Q: What does r²SCAN+rVV10 give for Cs₃Br₃F (C2/m)?
A: The minimum Br–Br interatomic distance is 2.37 Å, the shortest Cs–F distance is 2.74 Å and the shortest Cs–Br distance is 3.53 Å.

Task: estimate the r2SCAN result for Ba₂InTcO₆ (Fm3̄m).
Answer: shortest Tc–O distance 1.97 Å, shortest In–O distance 2.15 Å and shortest Ba–O distance 2.91 Å

Q: What does r2SCAN give for NiZn2Si2 (C2/m)?
A: The shortest Ni–Si distance is 2.31 Å, the shortest Ni–Zn distance is 2.45 Å and the shortest Zn–Si distance is 2.46 Å.

Q: What does r2SCAN give for BaAu₂Sn₂ (P4/nmm)?
A: The shortest Au–Sn distance is 2.76 Å and the shortest Ba–Au distance is 3.64 Å.

Q: What does r²SCAN+rVV10 give for K₂ThBr₂Cl₄ (I4/mmm)?
A: The shortest Th–Cl distance is 2.66 Å, the shortest Th–Br distance is 2.84 Å and the shortest K–Br distance is 3.66 Å.

Q: What does r2SCAN give for CaIr2B2 (Fddd)?
A: The shortest Ir–B distance is 2.07 Å and the shortest Ca–B distance is 2.98 Å.

Task: estimate the r²SCAN+rVV10 result for K₂LaNpTe₄ (P2/m).
Answer: shortest Np–Te distance 3.18 Å, shortest La–Te distance 3.23 Å and shortest K–Te distance 3.49 Å

Task: estimate the r2SCAN result for KLiAgF₆ (C2).
Answer: shortest Ag–F distance 1.92 Å, shortest Li–F distance 1.93 Å and shortest K–F distance 2.61 Å

Q: What does r²SCAN+U+rVV10 give for K2MnBr6 (P21/c)?
A: The shortest Mn–Br distance is 2.48 Å and the shortest K–Br distance is 3.33 Å.

Q: What does r2SCAN give for BaCa₂In₆O₁₂ (P6̄)?
A: The shortest In–O distance is 2.13 Å, the shortest Ca–O distance is 2.38 Å and the shortest Ba–O distance is 2.70 Å.

Q: What does r²SCAN+rVV10 give for CsKMg₂Bi₂ (P4mm)?
A: The shortest Mg–Bi distance is 2.98 Å, the shortest K–Bi distance is 3.69 Å and the shortest Cs–Bi distance is 3.82 Å.

Task: estimate the r²SCAN+rVV10 result for Fr₄KCl₅ (Immm).
Answer: shortest K–Cl distance 3.18 Å and shortest Fr–Cl distance 3.45 Å

Task: estimate the r²SCAN+rVV10 result for BaSrCu (Pm).
Answer: minimum Cu–Cu interatomic distance 2.42 Å, shortest Sr–Cu distance 3.04 Å and shortest Ba–Cu distance 3.19 Å

Task: estimate the r2SCAN result for Ca₂CuSn₆ (Amm2).
Answer: shortest Cu–Sn distance 2.52 Å, minimum Sn–Sn interatomic distance 2.85 Å and shortest Ca–Sn distance 3.27 Å

Q: What does r²SCAN+rVV10 give for C₇H₇IN₂O (C2/c)?
A: The shortest H–N distance is 1.02 Å, the shortest C–H distance is 1.08 Å, the shortest C–O distance is 1.24 Å, the minimum C–C interatomic distance is 1.39 Å and the shortest C–I distance is 2.10 Å.

Task: estimate the r²SCAN+rVV10 result for FrLaZnSe₃ (Cmcm).
Answer: shortest Zn–Se distance 2.43 Å, shortest La–Se distance 2.98 Å and shortest Fr–Se distance 3.70 Å

Task: estimate the r2SCAN result for Ti2Zn2C (R-3m).
Answer: shortest Ti–C distance 2.09 Å and minimum Zn–Zn interatomic distance 2.71 Å

Task: estimate the r²SCAN+rVV10 result for KCd4Sb3 (R-3m).
Answer: shortest Cd–Sb distance 2.81 Å and shortest K–Sb distance 3.54 Å

Task: estimate the r2SCAN result for La₈PdAg₂ (C2/m).
Answer: shortest La–Ag distance 3.03 Å and shortest La–Pd distance 3.11 Å

Task: estimate the r2SCAN result for K₂Zn₃O₄ (C2/c).
Answer: shortest Zn–O distance 1.93 Å and shortest K–O distance 2.68 Å

Q: What does r2SCAN give for ZrCo₄Zn (F4̄3m)?
A: The minimum Co–Co interatomic distance is 2.39 Å, the shortest Co–Zn distance is 2.81 Å and the shortest Zr–Co distance is 2.81 Å.

Task: estimate the r2SCAN result for Ag₄Zn₂In (P1).
Answer: shortest Ag–Zn distance 2.74 Å, minimum Ag–Ag interatomic distance 2.82 Å and shortest Ag–In distance 2.86 Å

Task: estimate the r2SCAN result for CuIn3P2S2 (P-4m2).
Answer: shortest Cu–S distance 2.34 Å, shortest In–S distance 2.52 Å and shortest In–P distance 2.53 Å

Q: What does r2SCAN give for Ti₂MnCoIr₂Al₂ (P4̄m2)?
A: The shortest Co–Al distance is 2.59 Å, the shortest Ir–Al distance is 2.59 Å, the shortest Ti–Co distance is 2.60 Å, the shortest Ti–Ir distance is 2.60 Å and the shortest Ti–Mn distance is 2.65 Å.